{"formula": "KSr2PuO6", "sg": "P21/c", "xc": "r2SCAN+U", "energy above the convex hull [meV per atom]": 0.0, "volumetric mass density [g cm⁻³]": 5.64}
{"formula": "Co2PtPd", "sg": "P4/mmm", "xc": "SevenNet-0 (machine-learned potential)", "remark": "without LO-TO splitting", "top zone-centre optical mode [cm-1]": 179}
{"formula": "C20H12F4N2", "sg": "No. 14", "xc": "r2SCAN+rVV10", "energy above the convex hull [meV per atom]": 343, "E_coh [eV atom⁻¹]": 5.31, "volumetric mass density [g cm⁻³]": 1.62}
{"formula": "hexagonal PtSb(10-11)/cubic manganese(II) oxide (100)", "xc": "r2SCAN+rVV10 with HSE06 band edges", "remark": "this method failed a lab check: a barrier's change between two metals on one substrate", "n-type Schottky barrier [eV]": 1.37, "p-type Schottky barrier [eV]": 1.64}
{"formula": "Ba5Sb3", "sg": "P63/mcm", "xc": "r2SCAN+rVV10", "elastic constant C11 [GPa]": 67.6, "elastic constant C12 [GPa]": 20.5, "elastic constant C13 [GPa]": 15.6, "elastic constant C33 [GPa]": 34.7, "elastic constant C44 [GPa]": 8.9}
{"formula": "monoclinic zirconia", "case": "carbon substituting for oxygen complexed with chlorine substituting for oxygen", "xc": "HSE06", "remark": "a level of C_O–Cl_O may be missing", "pairing energy for EF at midgap (positive if bound) [eV]": -0.08, "pairing energy for EF at the CBM (positive if bound) [eV]": 0.25, "pairing energy for neutral defects (positive if bound) [eV]": 2.36}
{"formula": "Na2Ca3Al2F14", "sg": "I213", "xc": "r2SCAN", "largest component of the Pockels tensor [pm/V]": 0.34, "largest product of the cubed refractive index and the Pockels coefficient [pm/V]": 0.95, "largest n³r divided by the dielectric constant along the field [pm/V]": 0.14, "n": 1.406}
{"formula": "a-Lu0.9Si0.1O1.55 deposited on 4H-SiC", "xc": "r2SCAN with hybrid band edges", "remark": "a learned potential made the glass; this method failed a lab check: barrier for electrons", "conduction band offset (Lu0.9Si0.1O1.55 relative to 4H-SiC) [eV]": 0.526}
{"formula": "ordered BeS0.5Se0.5", "sg": "No. 115", "case": "under an applied pressure of 2 GPa", "xc": "r2SCAN", "relative volume change [%]": -2.152}
{"formula": "anti-Ruddlesden–Popper Bi2Ca4O", "case": "oxygen vacancy defect", "xc": "r2SCAN+rVV10 with HSE06 band edges", "remark": "further charges may be stable", "(0/+1) thermodynamic transition level above the valence band edge [eV]": 0.79, "donor ionization energy (0/+1) [eV]": 0.64}
{"formula": "HfScRu", "sg": "Pmmm", "xc": "MACE-MPA-0 (machine-learned potential)", "atomic volume [A^3/atom]": 18.8}
{"formula": "YFePd6", "sg": "P4/mmm", "xc": "r2SCAN", "ρλ product along the least favorable axis [×10⁻¹⁶ Ω m²]": 18.1, "current spin polarisation P [%]": 28}